Calculated properties

formula, symmetry, case, method, result
Si₇C, P4̄3m, -, HSE06, lattice thermal conductivity in its best direction at 300 K by the Boltzmann equation in HSE06 95.39 W/(m K); rise in the lattice thermal conductivity in HSE06 at 300 K with one isotope of each element 5.4 %
MgZnSeS, P3m1, temperature: 300, HSE06, lattice thermal conductivity in its best direction at 300 K by the Boltzmann equation in HSE06 18.63 W/(m K); mean lattice thermal conductivity with one isotope of each element at 300 K by the Boltzmann equation in HSE06 17.67 W/(m K); share of the heat-carrying phonons' scattering that is by four-phonon collisions at 300 K by the Boltzmann equation in HSE06 13.0 %; free path beyond which half of the heat is carried at 300 K by the Boltzmann equation in HSE06 107.1 nm; lattice thermal conductivity along a at 300 K by the Boltzmann equation in HSE06 18.63 W/(m K); lattice thermal conductivity along b at 300 K by the Boltzmann equation in HSE06 18.63 W/(m K)